Computed values

| formula | space group | case | theory | remark | result |
|---|---|---|---|---|---|
| Sr2MgH6 | P-3m1 | Na on Sr's site | HSE06 hybrid DFT | - | ε(+/-) − Ev 1.33 eV; Ec − ε(+/-) 2.39 eV |
| ferroelectric orthorhombic hafnium(IV) oxide | - | titanium-on-hafnium substitution adjacent to a silicon-on-hafnium substitution | r2SCAN meta-GGA | the host may rearrange around Si_Hf–Ti_Hf(+2) | ε(2+/+) − Ev 0.00 eV |
| GeInTe3 | R-3, rhombohedral | fluorine-on-tellurium substitution | HSE06 hybrid DFT | - | ε(+/-) − Ev 0.83 eV; Ec − ε(+/-) 0.32 eV |
| As4Ga4HgSe | R3m, rhombohedral | lithium-on-mercury substitution | r²SCAN+rVV10 with HSE06 band edges | - | ε(0/-) − Ev 0.02 eV; Ec − ε(0/-) 0.96 eV |
| HfZrO4 | Pc | vacancy of O next to interstitial H, an ordered alloy | PBE0 | - | ε(-/2-) − Ev 5.58 eV; ε(2-/3-) − Ev 5.78 eV |
| Mg2P2Zn | P3m1, trigonal | phosphorus antisite on the zinc site | HSE06 hybrid DFT | further charges may be stable | ε(3+/+) − Ev 0.33 eV; Ec − ε(3+/+) 1.33 eV; ε(+/3-) − Ev 0.88 eV; Ec − ε(+/3-) 0.77 eV |
| zinc-blende magnesium selenide | F-43m, cubic | nitrogen-on-selenium substitution | r²SCAN+rVV10 with HSE06 band edges | further charges may be stable | ε(0/-) − Ev 1.12 eV; Ec − ε(0/-) 2.55 eV |
| AgSe2Y | P2_12_12_1, orthorhombic | silver monovacancy | HSE06 hybrid DFT | - | ε(0/-) − Ev 0.03 eV; Ec − ε(0/-) 2.03 eV |
| Li2O2 (dilithium peroxide) | C2/m, monoclinic | chlorine-on-oxygen substitution | r²SCAN with HSE06 band edges | - | ε(+/0) − Ev 1.11 eV; Ec − ε(+/0) 3.79 eV; ε(0/-) − Ev 2.63 eV; Ec − ε(0/-) 2.27 eV |
| CdSb2Si | I-42d, tetragonal | carbon-on-antimony substitution | HSE06 hybrid DFT | - | ε(0/-) − Ev 0.01 eV; Ec − ε(0/-) 0.93 eV |
| Au2CaO4 | I4_1/a, tetragonal | lithium-on-calcium substitution | r²SCAN with HSE06 band edges | further charges may be stable | ε(0/-) − Ev 0.66 eV; Ec − ε(0/-) 2.69 eV |
| 4H-carborundum | - | oxygen interstitial defect adjacent to a fluorine-on-carbon substitution | HSE06 hybrid DFT | at or just beyond a band edge in HSE06 | ε(0/-) − Ev 3.15 eV; Ec − ε(0/-) -0.01 eV |